formula, symmetry, method, result
Mg2HgZn2Se5, R3m, r2SCAN, unit cell volume (hexagonal axes) 762.8 Å³; number of atoms in the cell 30
Cu2CoGeO5, C2/m, r2SCAN, unit cell volume (36 atoms) 421.5 Å³; volume per atom 11.71 Å³
I2O5, P21/c, r2SCAN, cell volume V (Z = 4) 439.9 Å³; volume per atom 15.71 Å³
BaHf(PO4)2, C2/m, r2SCAN, volume of the unit cell 357.8 Å³; number of formula units Z 2; volume per atom 14.91 Å³